Computed values

| crystal | symmetry | theory | volume [Å³/atom] |
|---|---|---|---|
| Mo2As2P | Cm, #8 | PBEsol | 16.6 |